DFT results

## KRhSe2 in R3m
PET-OMAD-S (machine-learned potential) results
unit cell volume (hexagonal axes): 268.1 Å³
number of formula units Z: 3

## HfTa4C5 in No. 12
PET-OMAD-S (machine-learned potential) results
volume of the conventional unit cell: 223.1 Å³
number of atoms in the cell: 20
volume per atom: 11.15 Å³

## rock-salt ScN in No. 225
PBEsol results
conventional cell volume: 89.37 Å³
number of atoms in the cell: 8

## GeTe in No. 156
optB86b-vdW results
volume of the conventional unit cell: 60.51 Å³
number of atoms in the cell: 2

## AgBiSe2 in No. 186
r²SCAN+rVV10 results
unit cell volume: 196.6 Å³
number of formula units Z: 2
volume per atom: 24.58 Å³

## ZrSiC2 in No. 160
r²SCAN results
conventional cell volume (hexagonal axes, 12 atoms): 160.3 Å³

## Y2RePt3Si4 in P-4m2
SG4 results
cell volume V: 168.1 Å³
number of formula units Z: 1

## Rh2FeSn in I4/mmm
vdW-DF2 results
cell volume: 132.6 Å³
number of formula units Z: 2

## Li4Co3OF8 in No. 8
SevenNet-0 (machine-learned potential) results
unit cell volume: 319.3 Å³
number of formula units Z: 2
volume per atom: 9.977 Å³

## MgLaAg2Al in No. 119
HSE06 results
unit cell volume (Z = 2): 229.3 Å³

## BiMg2O4 in Pmna
r²SCAN results
conventional cell volume (28 atoms): 356.4 Å³

## In3P2As in No. 44
PET-MAD-S 1.6 (machine-learned potential) results
unit cell volume: 319.1 Å³
number of atoms in the cell: 12

## SrZrO3 in No. 148
PBEsol results
volume of the conventional unit cell (hexagonal axes, Z = 6): 441.1 Å³

## LiCu3Hf2O6 in No. 12
r²SCAN+U results
unit cell volume (24 atoms): 308.2 Å³

## rock-salt LaSe in No. 225
PBE results
volume of the conventional unit cell (Z = 4): 227.4 Å³

## Zr2NiSi in No. 59
r²SCAN results
unit cell volume (Z = 2): 139.3 Å³